DFT results

Q: What does r2SCAN meta-GGA give for Na2AgF4 (space group Cmce)?
A: The volume is 13.3 Å³ per atom.